Simulation summary

At the r2SCAN+rVV10 level, rhombohedral C2F6MgO6S2 [#148] shows a V_zz at the Mg nucleus of -0.183 ×10²¹ V/m², an EFG asymmetry parameter η at the Mg site of 0.00, a magnitude of e²qQ/h at the Mg site of 0.879 MHz, a position of the highest-frequency peak in the magnesium NQR spectrum of 0.264 MHz, a V_zz at the C nucleus of -3.10 ×10²¹ V/m² and an EFG asymmetry parameter η at the C site of 0.00.
At the DFT (r2SCAN) level, tetragonal FeMnV2 [#123] shows a plasma energy of 4.78 eV, a v_F,rms of 5.50 ×10⁵ m/s, a product of electrical resistivity ρ and carrier mean free path λ of 12.6 ×10⁻¹⁶ Ω m², a minimum plasma frequency of 4.75 eV, a ħω_p (max) of 4.80 eV and an electrical resistivity times electron mean free path (ρ·λ) for transport along the best axis of 12.4 ×10⁻¹⁶ Ω m².
According to DFT (r2SCAN), half-Heusler AsLiMg has a NN Li–As separation of 2.67 angstrom and a NN Mg–As separation of 2.67 angstrom.
At the DFT (r2SCAN) level, orthorhombic NiV4 [#69] shows a N(E) within ~0.4 eV of E_F of 1.246 states/eV per atom and a frequency of the highest optical mode at Γ in the computed cell of 304.6 cm-1.
At the DFT (r2SCAN) level, the (110) surface of wolframite-type MgWO4 [P2/c] (ending in O over O) shows a vertical relaxation of surface oxygen (negative towards the centre of the slab) of 0.15 angstrom.
According to r2SCAN+U, triclinic MgO12V5 [#1] has a volume magnetization μ_0M of 0.14 T.
According to DFT (r2SCAN), rhombohedral Al12Mg16Mo [#160] has a V_zz at the Mo nucleus of 1.82 ×10²¹ V/m², an EFG asymmetry parameter η at the Mo site of 0.00, a magnitude of e²qQ/h at the Mo site of 0.968 MHz and a position of the highest-frequency peak in the molybdenum NQR spectrum of 0.291 MHz.
According to r2SCAN+SOC, electron carriers in cubic GeO8Sr6 [#225] has a maximum S²σ/τ at room temperature of 2.6 ×10¹⁰ W/(m K² s), a maximum S²σ/τ at 600 K of 7.2 ×10¹⁰ W/(m K² s) and a maximum S²σ/τ at 900 K of 13 ×10¹⁰ W/(m K² s).
According to r2SCAN+rVV10, monoclinic C5H3CuIN3S [#14] has a K/G of 2.84, a longitudinal sound velocity of 2.85 km s⁻¹, a v_t of 1.40 km s⁻¹, a v_m of 1.57 km s⁻¹, a θ_Debye of 191 K and an amorphous limit of the lattice thermal conductivity of 0.52 W/m·K.
According to HSE06+SOC, tetragonal BiCa4OSb [#107] has a thermoelectric power of the undoped crystal at 600 K of -99 uV/K and a thermoelectric power of the undoped crystal at 900 K of -58 uV/K.
At the DFT (r2SCAN) level, CsBiCuF6 [P1] shows an effective mass of electrons of 14.00 m_e.
At the r2SCAN+rVV10 level, HgPuBr6 [C2/m] shows a magnitude of m_s(Pu) with SOC of 3.83 μB and a total spin moment (SOC included) of 3.87 μB per formula unit.
According to DFT (r2SCAN), cubic Ag3P6Si3Sn2 [#217] (calculated at 600 K) has a third-order force as a percentage of the second-order force for classical thermal displacements of 24, a four-phonon share of heat-carrying phonon scattering in per cent of 19 and a wave-like tunneling share of κ_L in percent of 37.
At the hybrid DFT (HSE06) level, NaZn(OH)3 [P42bc] shows a theoretical band gap E_g of 5.22 eV.
According to DFT (r2SCAN), hexagonal MnSe8V3 [#186] has a manganese site moment of 3.43 μB and a vanadium site moment of 1.36 μB.
According to r2SCAN+D3(BJ), KRbLi2Cd2O4 [Cm] has a hole effective mass (harmonic mean over directions) of 1.070 m_e.
According to DFT (r2SCAN), monoclinic Cu3F12InK2 [#12] has a V_zz at the K nucleus of -2.70 ×10²¹ V/m², an EFG asymmetry parameter η at the K site of 0.40, a magnitude of e²qQ/h at the K site of 3.94 MHz, a position of the highest-frequency peak in the potassium NQR spectrum of 2.02 MHz, a V_zz at the In nucleus of -15.1 ×10²¹ V/m² and an EFG asymmetry parameter η at the In site of 0.68.
At the hybrid DFT (HSE06) level, tetragonal CaMgPb [#129] (pressure: 2 GPa) shows a lowest optical phonon frequency at Γ (imaginary shown as negative) of 57.85 cm-1.
At the r2SCAN+U level, a configurationally random alloy of Ca0.625Gd0.375TiO3 [#62] shows a mean magnitude of m_s(Gd) inside atomic spheres of 6.85 μB and a mean magnitude of m_s(Ti) inside atomic spheres of 0.27 μB.
At the HSE06+SOC level, hole-type charge carriers in triclinic AgC3N2H6S [#2] shows a maximum S²σ/τ at room temperature of 10 ×10¹⁰ W/(m K² s), a maximum S²σ/τ at 600 K of 20 ×10¹⁰ W/(m K² s) and a maximum S²σ/τ at 900 K of 24 ×10¹⁰ W/(m K² s).
At the DFT (r2SCAN) level, In3Al2N4Sb [R3m] shows a density ρ of 5.798 g/cm3, an avg. NN distance r_NN of 2.090 angstrom, an a of 3.283 angstrom, a c-axis length of 53.05 angstrom and a N-site bond length averaged over the 4 nearest neighbours of 2.051 angstrom.
According to DFT-PBEsol, Al(Pb) (site 1 of 3) in rhombohedral Pb5S2Te3 [#166] (1 out of 20) has a theoretical largest spacing between adjacent energy levels near the Fermi level of 0.350 eV and a theoretical energy gap between occupied and unoccupied states of 0.000 eV.
At the DFT (r2SCAN) level, orthorhombic CGeSi5Sn [#25] shows a first-shell Ge bond distance (max.) of 2.376 angstrom.
At the DFT (r2SCAN) level, Zr3CN2 [P-3m1] shows a shear modulus G of 171 GPa and a Young's modulus E of 418 GPa.